Computed values

| Crystal | Symmetry | Method | r2SCAN-calculated heat capacity Cp at 300 K [J/(mol K)] |
|---|---|---|---|
| B19 WIr | Pmma, orthorhombic | r²SCAN, quasi-harmonic to first order, at constant pressure, with the electrons' part, if any | 49.2 |
| V4SiC2 | Cmcm, orthorhombic | r²SCAN, quasi-harmonic to first order, at constant pressure, with the electrons' part, if any | 135.1 |
| lutetium orthoaluminate perovskite (LuAlO3) | - | r²SCAN, quasi-harmonic to first order, at constant pressure, with the electrons' part, if any | 91.5 |
| LiZn3 | Pnma, orthorhombic | r²SCAN, quasi-harmonic to first order, at constant pressure, with the electrons' part, if any | 97.6 |
| Ti2InN MAX phase | - | r²SCAN+rVV10, quasi-harmonic to first order, at constant pressure, with the electrons' part, if any | 85.2 |
| Al2ZrO5 | Pmmn, orthorhombic | r²SCAN, quasi-harmonic to first order, at constant pressure, with the electrons' part, if any | 136.8 |
| LuZrCo4 | F-43m, cubic | r²SCAN, quasi-harmonic to first order, at constant pressure, with the electrons' part, if any | 148.2 |
| YNi5Ge3 | Pnma, orthorhombic | r²SCAN, quasi-harmonic to first order, at constant pressure, with the electrons' part, if any | 216.9 |